First-principles data

[r2SCAN] Ba12IrAu6 (space group R-3, rhombohedral): DOS(E_F) (with SOC) = 0.65 per eV per atom
[r2SCAN+rVV10] Ba3Pd2Bi7 (space group Cmmm, orthorhombic): DOS(E_F) (with SOC) = 0.55 per eV per atom
[r2SCAN] TiTaGe2As2 (space group P4mm): DOS(E_F) (with SOC) = 0.23 per eV per atom
[r2SCAN+rVV10] HfSnSe4 (space group P2/m, monoclinic): DOS(E_F) (with SOC) = 0.14 per eV per atom
[r2SCAN] La2MgSn8 (space group P4/mmm, tetragonal): DOS(E_F) (with SOC) = 0.49 per eV per atom
[r2SCAN] Sc2NiSn6 (space group Cmmm, orthorhombic): DOS(E_F) (with SOC) = 0.32 per eV per atom
[r2SCAN] Sr4Ga3Sn (space group Pmm2, orthorhombic): DOS(E_F) (with SOC) = 0.59 per eV per atom
[r2SCAN] ScPt2Zn4 (space group P42/mnm, tetragonal): DOS(E_F) (with SOC) = 0.38 per eV per atom, cohesive energy E_c including the spin-orbit interaction = 3.49 eV atom⁻¹
[r2SCAN] Ti5Fe4Sb4 (space group R3m, rhombohedral): DOS(E_F) (with SOC) = 0.39 per eV per atom
[r2SCAN] TaNi12Ga3 (space group P4/mmm): DOS(E_F) (with SOC) = 0.51 per eV per atom
[r2SCAN+rVV10] La4BiAs2Se (space group P2/m, monoclinic): DOS(E_F) (with SOC) = 0.31 per eV per atom
[r2SCAN+rVV10] TlAgSbBr6 (space group P-31c, trigonal): DOS(E_F) (with SOC) = 0.48 per eV per atom
[r2SCAN] La2PdPtAl2 (space group Pmc21, orthorhombic): DOS(E_F) (with SOC) = 0.39 per eV per atom
[r2SCAN] Sc2CuSn6 (space group Cmmm): DOS(E_F) (with SOC) = 0.32 per eV per atom
[r2SCAN] YbRu2Si2 (space group I4/mmm): DOS(E_F) (with SOC) = 1.77 per eV per atom
[r2SCAN] TaBe3 (space group R-3m): DOS(E_F) (with SOC) = 0.26 per eV per atom, cohesive energy E_c including the spin-orbit interaction = 4.99 eV atom⁻¹